We ran r2SCAN with HSE06 band edges on an arsenic-for-selenium substitution in enargite-type copper selenophosphate (4b position, fractional coordinates 0.24, 0.66, 0.62, optimal growth conditions for forming the defect) and found that its midgap formation energy is 0.76 eV.
When a barium vacancy in rhombohedral Sc4Ba3O9 [R-3m] (6c site (0, 0, 0.42), most favorable growth conditions for this defect) is calculated with r2SCAN with HSE06 band edges, the midgap formation energy is -0.25 eV.
We ran r2SCAN with HSE06 band edges on an iron-for-tin substitution in trigonal copper barium tin sulfide [P3_121] (at the defect's most favorable μ limit) (remark: further charges may be stable) and found that its midgap formation energy is 0.28 eV.
We ran r2SCAN with HSE06 band edges on a silicon vacancy in cubic Mg3Si6P8 [P4_332] (at the defect's most favorable μ limit) (remark: further charges may be stable) and found that its midgap formation energy is 1.75 eV.
We ran r2SCAN+rVV10 with HSE06 band edges on a tellurium vacancy in monoclinic ordered SnTe0.5S1.5 [C2/m] (at the defect's most favorable μ limit) (remark: further charges may be stable) and found that its midgap formation energy is 0.71 eV.
We ran r2SCAN+rVV10 with HSE06 band edges on a copper vacancy in P-copper(I) tetrathiomolybdate (at the defect's most favorable μ limit) (remark: further charges may be stable) and found that its midgap formation energy is 0.98 eV.
When a selenium antisite on the sulfur site in trigonal ordered MoSe0.5S1.5 [P3m1] (Wyckoff 1b, x = 1/3, y = 2/3, z = 0.12, at the chemical potential limit most favourable to the defect) is calculated with r2SCAN+rVV10 with HSE06 band edges, the midgap formation energy is -0.04 eV.
When an arsenic vacancy in wurtzite aluminium arsenide (at the defect's most favorable μ limit) is calculated with r2SCAN with HSE06 band edges (remark: further charges may be stable), the midgap formation energy is 3.28 eV.